Cr2TiO5 (Cc) by r2SCAN+U => total magnetic moment 0.00 μB per formula unit
Al₄Ni₂PtCo (P4mm, No. 99) by r²SCAN (remark: another spin order may be lower) => magnetic moment per formula unit 0.59 μB
GaPdRhFe (F4̄3m, No. 216) by LDA (VWN) (remark: another spin order may be lower) => total spin moment 3.38 μB per formula unit
BeOs₂Si₂ (I4/mmm, No. 139) by PBEsol => net magnetic moment 0.00 μB per formula unit